Simulation summary

Compound, Space group, Method, Remark, Result
amorphous Si0.6B0.4O0.57N0.82, -, r2SCAN meta-GGA, a learned potential made the glass, dielectric constant κ (static) 5.732
intermetallic Y2ZnGa3, #156, PET-OMAD-S (machine-learned potential), -, wavenumber of the lowest-lying optical phonon at the Brillouin zone centre (negative if imaginary) 93.37 cm-1